Simulation summary

1. BeTe (No. 164): r²SCAN+rVV10 average Bader volume per Be atom 2.9 Å3, average Bader volume per Te atom 44.2 Å3
2. Mo3Ru2N (P4132): DFT (r2SCAN) average Bader volume per Mo atom 13.0 Å3, average Bader volume per Ru atom 15.4 Å3, average Bader volume per N atom 8.6 Å3